- intermetallic V2Ir3In (P4/mmm, tetragonal): vdW-DF2 conventional cell volume (6 atoms) 97.65 Å³
- titanium germanide (TiGe) (P4/mmm, tetragonal): OFR2 conventional cell volume 30.96 Å³, number of atoms in the cell 2
- intermetallic CoFe8Pd3 (P2/m, monoclinic): EAM (force field) conventional cell volume (12 atoms) 151.2 Å³
- barium indium rhenium oxide (Ba2InReO6) (Fm-3m, cubic): SevenNet-0 (machine-learned potential) conventional cell volume (Z = 4) 580.5 Å³, volume per atom 14.51 Å³
- stannite copper cadmium tin sulfide: HSE12 conventional cell volume (Z = 2) 343.6 Å³, volume per atom 21.48 Å³
- Pb7S5Se2 (R-3m, rhombohedral): r²SCAN conventional cell volume (hexagonal axes, Z = 3) 1152 Å³
- zirconium titanium nitride (ZrTi7N8) (Fm-3m, cubic): r²SCAN conventional cell volume 629.1 Å³, number of formula units Z 4
- intermetallic Hf2PdAg (P4/mmm, tetragonal): OFR2 conventional cell volume 73.34 Å³, number of atoms in the cell 4